## AlSiSb (space group #164)
DFT-r2SCAN results
density: 3.691 g/cm³
mean distance to the nearest neighbour: 2.557 Å
lattice constant a: 4.181 Å
lattice constant c: 10.51 Å
mean distance from the Si site to its 4 nearest neighbours: 2.526 Å